Simulation summary

formula, symmetry, theory, remark, result
La3GaCl3, Pm-3m, r2SCAN+rVV10, -, mass per unit volume 4.68 g/cm³; energy relative to competing phases -19 meV per atom; cohesive energy Ec 4.72 eV/atom; DOS at the Fermi level 0.22 per eV per atom
Ti4NbS5, P-6m2, r²SCAN, -, shear modulus G 110 GPa; Young's modulus E 268 GPa
half-Heusler lithium zinc phosphide, -, PBE+D3(BJ), doubtful: it includes the strain energy of another functional's geometry, formation energy -0.58 eV/atom
LuBSe3, "R-3c, rhombohedral", WC, -, hole eff. mass (directional harmonic avg.) 0.457 mₑ